Simulation summary

With r2SCAN with HSE06 band edges, we obtain for a vacant O site in triclinic silver dimolybdate (atomic position 2i: 0.17, 0.05, 0.67) (remark: further charges may be stable) an emission bandwidth at room temperature for hole capture by a center of charge +1 of 0.61 eV.
With r2SCAN+rVV10, we obtain for HfSe3(10-1) (P21/m) grown on La2O2Te(103) (I4/mmm) a W_sep of 0.710 J m⁻², a d_min (film–substrate) of 2.09 Å and a potential step due to the interface dipole of 1.14 eV.
With r2SCAN+rVV10, we obtain for La2O2S(01-11) (P-3m1) grown on MgTe(11-20) (P63mc) a W_sep of 0.550 J m⁻², a d_min (film–substrate) of 1.95 Å and a potential step due to the interface dipole of -1.46 eV.
Calculations on HfRuI2Br4 (C2/m, No. 12) with TPSSh (remark: doubtful: it includes the strain energy of another functional's geometry) yield an enthalpy of mixing ΔH_mix from the P-31m end members HfRuI6 and HfRuBr6 of 1.014 meV/atom.